{"formula": "Hf₄PdC₃", "sg": "R3̄m, No. 166", "case": "(0001)-oriented surface", "xc": "r²SCAN", "surface energy [J/m²]": 1.68}
{"formula": "PdO2", "sg": "Pnma", "case": "(120) surface", "xc": "r²SCAN+rVV10", "surface energy [J/m²]": 1.52}
{"formula": "MgHfZrPd", "sg": "P4mm", "case": "(110) surface, 11.5 Å film", "xc": "PET-OMAD-S (machine-learned potential)", "surface energy [J/m²]": 1.52}
{"formula": "KTb2CuTe4", "sg": "Cmcm", "case": "(011) surface", "xc": "r²SCAN", "surface energy [J/m²]": 0.43}
{"formula": "Be3InBP4", "sg": "P-43m", "case": "(211) surface", "xc": "r²SCAN", "remark": "perhaps lowered by a distortion", "surface energy [J/m²]": 0.41}
{"formula": "Y₂BC", "sg": "C2/m, No. 12", "case": "(201̄)-oriented surface", "xc": "r²SCAN+rVV10", "surface energy [J/m²]": 0.89}
{"formula": "Nb3W4Mo4", "sg": "C2/m", "case": "(110) surface, 8.9 Å film", "xc": "vdW-DF2", "remark": "doubtful: it includes the strain energy of another functional's geometry", "surface energy [J/m²]": 2.48}
{"formula": "Co₄InO₈", "sg": "F4̄3m, No. 216", "case": "(001)-oriented surface, d_slab = 12.2 Å", "xc": "BEEF-vdW", "remark": "doubtful: it includes the strain energy of another functional's geometry", "surface energy [J/m²]": 0.68}
{"formula": "In₆S₇", "sg": "P2₁/m, No. 11", "case": "(102̄)-oriented surface, terminated by In over 2 S", "xc": "r²SCAN", "surface energy [J/m²]": 0.27}
{"formula": "In₂GeS", "sg": "I4̄2d, No. 122", "case": "(110)-oriented surface, d_slab = 8.5 Å", "xc": "WC", "remark": "doubtful: it includes the strain energy of another functional's geometry", "surface energy [J/m²]": 0.49}
{"formula": "Al₃O₃N", "sg": "R3̄m, No. 166", "case": "(022̄1)-oriented surface", "xc": "r²SCAN", "surface energy [J/m²]": 2.20}
{"formula": "Zr5Te6", "sg": "P-3m1", "case": "(11-21) surface", "xc": "r²SCAN", "surface energy [J/m²]": 0.69}
{"formula": "Ca2Eu(BO3)2", "sg": "C2/c", "case": "(10-1) surface", "xc": "r²SCAN", "surface energy [J/m²]": 0.70}
{"formula": "SrCa2Ir", "sg": "Cmcm", "case": "(001) surface, 13.8 Å film", "xc": "LDA", "surface energy [J/m²]": 0.78}
{"formula": "Rh2Pt5", "sg": "C2/m", "case": "(111) surface", "xc": "r²SCAN", "surface energy [J/m²]": 2.09}
{"formula": "NiGaAl", "sg": "F-43m", "case": "(110) surface, no spin", "xc": "r²SCAN", "surface energy [J/m²]": 1.51}
{"formula": "Co₂B", "sg": "I4/mcm, No. 140", "case": "(100)-oriented surface, d_slab = 4.9 Å", "xc": "r²SCAN", "remark": "doubtful: it includes the strain energy of another functional's geometry", "surface energy [J/m²]": 3.41}
{"formula": "LiGaGeSe₄", "sg": "I4̄, No. 82", "case": "(100)-oriented surface", "xc": "r²SCAN+rVV10", "surface energy [J/m²]": 0.63}
{"formula": "Hf₃SnO₈", "sg": "P2, No. 3", "case": "(111)-oriented surface", "xc": "r²SCAN", "surface energy [J/m²]": 1.46}
{"formula": "Nb4V2Si5", "sg": "Ibam", "case": "(121) surface", "xc": "r²SCAN", "surface energy [J/m²]": 2.38}
{"formula": "Sc2Hf3Pt3Cu2Sn5", "sg": "C2", "case": "(110) surface", "xc": "r²SCAN", "remark": "may be polar", "surface energy [J/m²]": 1.88}
{"formula": "TaPdPt₂", "sg": "Pmmn, No. 59", "case": "(010)-oriented surface", "xc": "r²SCAN", "surface energy [J/m²]": 2.00}
{"formula": "MnFe₈", "sg": "I4/mmm, No. 139", "case": "(102)-oriented surface", "xc": "r²SCAN", "surface energy [J/m²]": 2.40}
{"formula": "Co3Cu", "sg": "P4/mmm", "case": "(110) surface, 8.7 Å film", "xc": "MS-B86bl", "remark": "doubtful: it includes the strain energy of another functional's geometry", "surface energy [J/m²]": 2.16}
{"formula": "NdPtAl₃", "sg": "I4mm, No. 107", "case": "(101)-oriented surface", "xc": "r²SCAN+rVV10", "surface energy [J/m²]": 1.73}
{"formula": "SrNbNO₂", "sg": "I4cm, No. 108", "case": "(100)-oriented surface, d_slab = 11.1 Å", "xc": "GGA-PBEsol", "surface energy [J/m²]": 1.18}
{"formula": "NdNiGe₃", "sg": "Cmmm, No. 65", "case": "(131)-oriented surface, terminated by NiGe₃ over 2 Nd", "xc": "r²SCAN", "surface energy [J/m²]": 1.07}
{"formula": "Ta8B11", "sg": "Cmcm", "case": "(111) surface", "xc": "r²SCAN", "surface energy [J/m²]": 2.80}
{"formula": "ordered Sr₀.₈Ca₀.₂O", "sg": "I4/m, No. 87", "case": "(001)-oriented surface, d_slab = 5.1 Å", "xc": "LDA", "remark": "doubtful: it includes the strain energy of another functional's geometry", "surface energy [J/m²]": 0.67}
{"formula": "Ca2Pd6Sn", "sg": "P-3m1", "case": "(0001) surface, 17.9 Å film", "xc": "WC", "remark": "doubtful: it includes the strain energy of another functional's geometry", "surface energy [J/m²]": 1.09}
{"formula": "SrZrO3", "sg": "Pnma", "case": "(010) surface", "xc": "r²SCAN", "surface energy [J/m²]": 1.25}
{"formula": "B20 CoSi", "case": "(110)-oriented surface, nonmagnetic calculation", "xc": "r²SCAN+rVV10", "surface energy [J/m²]": 2.48}